Computed values

compound & space group & functional & remark & net magnetic moment [μB/formula unit] \\
\hline
bütschliite K2Ca(CO3)2 & - & r2SCAN+rVV10 & - & 0.00 \\
Ba2 Mn1 O2 S4 U1 & I4/mmm, No. 139 & HSE06 hybrid DFT & another spin order may be lower & 5.0 \\
Mn2 Si1 Te4 & Pnma, No. 62 & r2SCAN+rVV10 & the magnetic order is undecided & 0.00 \\
ZnGaGeN3 & Cc & r2SCAN meta-GGA & - & 0.00 \\
Ru3CoAgAl4 & Fmm2 & SOGGA11 & another spin order may be lower & 2.04 \\
As7 Gd2 Mn12 & P-6, No. 174 & PBE+U & another spin order may be lower & 13.59 \\
As2 La2 Ni1 & Ibam, No. 72 & DFT (PBE) & - & 0.00 \\
C1 Ni1 O3 & R-3c, No. 167 & DFT-LDA & not the ground state & 2.0 \\
Au1 Cs1 & Pm-3m, No. 221 & r2SCAN+rVV10 & - & 0.00 \\
Ga3 Ir1 Ni12 & P4/mmm, No. 123 & r2SCAN meta-GGA & another spin order may be lower & 4.89 \\
Fe5 Pt1 & Cmmm, No. 65 & PBEsol+SOC & - & 13.57 \\
VSi19CN29H10 & P1, No. 1 & r2SCAN meta-GGA & - & 0.00 \\